When trigonal SrVTeO₆ (P312) is calculated with r²SCAN, the E_above_hull is 22 meV/atom, the E_coh is 5.09 eV per atom, the theoretical density is 4.87 g/cc and the formation energy per atom including spin-orbit coupling is -2.219 eV per atom.
We ran r²SCAN on monoclinic LaTaN₃ (C2/m) and found that its E_above_hull is 89 meV/atom, its E_coh is 6.59 eV per atom, its theoretical density is 8.11 g/cc and its formation energy per atom including spin-orbit coupling is -1.342 eV per atom.
We ran r²SCAN+U on Li2VO2F (C2/m) and found that its E_above_hull is 4 meV/atom and its theoretical density is 3.70 g/cc.
When monoclinic K₂Ru(NO)(NO₂)₂Cl₃ (P2₁/m) is calculated with r²SCAN, the E_above_hull is 37 meV/atom, the E_coh is 3.86 eV per atom and the theoretical density is 2.55 g/cc.